First-principles data

r2SCAN+rVV10 predicts that the Sr3SiO(010)/trigonal SiO2(01-11) interface, fit 2 has a closest atomic contact across the interface of 1.58 Å. r2SCAN+rVV10 gives paraelectric ISSb in Pnma, orthorhombic a mean Sb Bader volume of 22.9 Å^3, a mean S Bader volume of 26.2 Å^3 and a mean I Bader volume of 41.1 Å^3. HSE predicts that p-type transport in As2Er2Ni in P63/mmc, hexagonal has a Seebeck coefficient (1e+18 cm⁻³ doping, 600 K) of -20 μV/K, a Seebeck coefficient (1e+19 cm⁻³ doping, 600 K) of -20 μV/K, a Seebeck coefficient (1e+20 cm⁻³ doping, 600 K) of -18 μV/K and a Seebeck coefficient (1e+21 cm⁻³ doping, 600 K) of -1 μV/K. MACE-MPA-0 (machine-learned potential) gives Au3V in P4/nmm, tetragonal (remark: doubtful: it relaxed to a cell whose proportions differ from the given one's by over 8%) a lowest Γ-point phonon frequency excluding acoustic modes (imaginary reported as negative) of 40.88 cm-1. HSE predicts that LT-Mo2O8Zr (+2% uniaxial strain along [010], other dimensions held) has a calculated bandgap of 4.70 eV. HSE gives N3VW2 in Cm, monoclinic a calculated bandgap of 0.00 eV. r²SCAN predicts that IrO6Sr4 in R-3c, rhombohedral has a mean Sr Bader volume of 16.5 Å^3, a mean Ir Bader volume of 12.0 Å^3 and a mean O Bader volume of 14.1 Å^3. r²SCAN predicts that Cu2InLa2 in P4/mbm, tetragonal has a superconducting gap parameter Δ of 0.32 meV, a relative spread of the superconducting gap of 29 %, a λL of 76 nm, a ξ of 150 nm, a phonon-enhanced Sommerfeld coefficient of 14 mJ/(K² mol of formula units) and a D(EF) including both spins of 0.69 per eV per atom. r²SCAN predicts that AuRh6Zn5 in Immm, orthorhombic has a R at λ = 450 nm of 55 %, a R at λ = 550 nm of 55 %, a R at λ = 633 nm of 56 % and a R at λ = 650 nm of 56 %. r²SCAN gives Fe4Mn8Y in Cm, monoclinic a total magnetic moment per atom of 0.11 Bohr magnetons per atom. r2SCAN+rVV10 predicts that glassy (La2O3)0.389(SrO)0.264(ZrO2)0.236(TiO2)0.111 (remark: a learned potential made the glass) has a Cahill-Pohl minimum thermal conductivity at 300 K of 0.74 W/mK, a Cahill minimum lattice thermal conductivity κ_min at high temperature of 0.80 W/mK, a compressional wave velocity of 4.57 km/s and a transverse speed of sound of 2.31 km/s. r²SCAN predicts that Sb in place of Si at the interface of SiO2 on Si(001), abrupt model (0.84×10¹⁴ per cm²) (remark: a nearly equal site gives another shift; includes band bending; an idealized interface; this method failed its lab check) has a ΔV_dopant (electron energy, SiO2 − Si) of -0.37 eV. r2SCAN+rVV10 shifted to the HSE06 gap gives Ba5Bi2O2 in P4/mmm, tetragonal a static refractive index n(0) of 2.88, an electronic part of the relative permittivity (εel) of 8.29, a refractive index at 589 nm of 3.13, a birefringence Δn at long wavelengths of 0.208, a birefringence Δn at 589 nm of 0.044 and an absorption threshold for vertical transitions at α = 1 μm⁻¹ of 0.98 eV. PET-OMat-S (machine-learned potential) gives AuHfSn in F-43m, cubic a V/N of 23.0 Å3/atom. r²SCAN gives IrSbTe in P213 a constant-volume specific heat (Cv, 298 K) of 0.161 J g⁻¹ K⁻¹. r²SCAN predicts that AlGa2Ir2LaY in Cm, monoclinic (1 + 1 superlattice) has a DOS near EF (about ±0.4 eV) of 0.487 states/eV per atom. r2SCAN+U+rVV10 predicts that (NH4)2Fe3(P2O7)2·2H2O in P21/c has a mean N Bader volume of 15.5 Å^3, a mean H Bader volume of 2.3 Å^3, a mean Fe Bader volume of 9.6 Å^3, a mean P Bader volume of 2.8 Å^3 and a mean O Bader volume of 15.5 Å^3. r2SCAN+U gives CuMnO7Pt2 in P-1, triclinic an E_f of -0.99 eV per atom. r²SCAN predicts that Ir3La2NiSi4 in P-4m2, tetragonal has a bandgap calculated with spin–orbit coupling (SOC) of 0.00 eV. r²SCAN gives Cu2Au3Zn4 in C2/m a V/N of 14.5 Å3/atom. r²SCAN predicts that La3Ni7Ru2 in R-3m has an EFG Vzz (Ru) of -2.43 ×10²¹ V/m², a ηQ(Ru) of 0.00, a magnitude of the Ru quadrupole coupling constant of 27.0 MHz and a max. NQR freq. (Ru) of 8.11 MHz. HSE06 + SOC predicts that p-type transport in AlLaTe2 in Pm, monoclinic has a Seebeck coefficient (1e+18 cm⁻³ doping, 600 K) of 413 μV/K, a Seebeck coefficient (1e+19 cm⁻³ doping, 600 K) of 236 μV/K and a Seebeck coefficient (1e+20 cm⁻³ doping, 600 K) of 108 μV/K. PBEsol+D3 predicts that Bi replacing Ag in chalcopyrite AgInSe2 in I-42d, tetragonal (1 in 8) (remark: doubtful: it includes the strain energy of another functional's geometry) has an energy of substitution of 1.88 eV. HSE predicts that BiCa2PRb2 in P4mm, tetragonal has a calculated smallest valence-to-conduction band separation at the same k-point of 1.71 eV, a bandgap calculated with spin–orbit coupling (SOC) of 1.23 eV and a calculated minimum direct band gap with spin-orbit coupling of 1.24 eV.